1. Ca3CuAg in P21/m, monoclinic: r2SCAN meta-GGA maximum ρλ over the transport axes 23.4 ×10⁻¹⁶ Ω m²
2. Y6FeSn2 in P-62m, hexagonal: r2SCAN meta-GGA maximum ρλ over the transport axes 114 ×10⁻¹⁶ Ω m², spin polarization of the current 13 %
3. Y4ScAl2 in R-3m, rhombohedral: r2SCAN meta-GGA maximum ρλ over the transport axes 21.8 ×10⁻¹⁶ Ω m², spin polarization of the current 13 %
4. Mg8PtIn2 in Immm, orthorhombic: r2SCAN meta-GGA maximum ρλ over the transport axes 17.2 ×10⁻¹⁶ Ω m²
5. germanium telluride (GeTe) in R-3m, rhombohedral: r2SCAN+rVV10 maximum ρλ over the transport axes 839 ×10⁻¹⁶ Ω m²
6. Na4Ag3Br8 in C2/m, monoclinic: r2SCAN+rVV10 maximum ρλ over the transport axes 54.8 ×10⁻¹⁶ Ω m², spin polarization of the current -4 %
7. FeRh6Pt5 in Immm: r2SCAN meta-GGA maximum ρλ over the transport axes 11.9 ×10⁻¹⁶ Ω m²
8. RbBa2OsO6 in P21/c, monoclinic: r2SCAN meta-GGA maximum ρλ over the transport axes 197 ×10⁻¹⁶ Ω m², spin polarization of the current 100 %